Calculated properties

crystal, space group, theory, energy of mixing from ZrS2 and ZrSe2 in the P63mc structure [meV/atom]
Zr4Se7S, "Cm, monoclinic", HSE06+D3(BJ), 1.409